Calculated properties

* Ag2PSe3 (space group P-1, no. 2): r2SCAN+D4 ΔEf -0.1 eV per atom
* MnSi2Zr (space group Immm, no. 71): r2SCAN ΔEf -0.6 eV per atom
* AlAsSeZn (space group R3m, no. 160): HSE06 ΔEf -0.7 eV per atom
* As3F10Na (space group P6_3, no. 173): r2SCAN ΔEf -2.4 eV per atom